{"compound": "wurtz-stannite Ag2CdSiS4", "method": "r2SCAN meta-GGA", "equilibrium volume at 300 K [Å3/atom]": 22.45, "mass density at 300 K [g/cm^3]": 4.48, "static-lattice bulk modulus [GPa]": 60}